Simulation summary

At the DFT (r2SCAN) level, Co2FeB (Pnma, orthorhombic) shows a plasma energy of 3.27 eV, a root-mean-square Fermi velocity of 2.57 ×10⁵ m/s, an interconnect figure of merit ρλ of 15.7 ×10⁻¹⁶ Ω m², a smallest intraband plasma frequency of 2.70 eV, a largest principal plasma frequency of 3.57 eV and a resistivity scaling figure of merit ρλ for the best axis of 12.7 ×10⁻¹⁶ Ω m².
At the DFT (r2SCAN) level, Al3AuCa3Si2 (P-62m, hexagonal) shows a N_3d(E_F) of Ca in states/(eV·Ca atom) of 0.078, a N_5d(E_F) of Au in states/(eV·Au atom) of 0.073, a N_3p(E_F) of Al in states/(eV·Al atom) of 0.11 and a N_3p(E_F) of Si in states/(eV·Si atom) of 0.088.
According to r²SCAN+U, NbAmCrSrO6 (F-43m, cubic) has a shortest Cr–O bond length of 1.97 Å, a shortest Nb–O bond length of 1.98 Å, a shortest Am–O bond length of 2.79 Å and a shortest Sr–O bond length of 2.79 Å.
At the r²SCAN+SOC level, PtMgBi2O6 (P2_1/c, monoclinic) shows an undoped thermopower at 900 K with ∇T along the direction of best electrical conduction of -569 μV K⁻¹, a Seebeck coefficient α without doping (second most conductive axis, T = 900 K) of -796 μV K⁻¹ and a S (undoped, third-best conducting axis, 900 K) of -723 μV K⁻¹.